DFT results

r2SCAN gives the (011) facet of Nb<sub>6</sub>Si<sub>5</sub> (#72) a surface energy of 2.07 J/m².
r2SCAN+rVV10 predicts that GaPSe<sub>4</sub> (#15) has a volume of 27.9 Å³ per atom.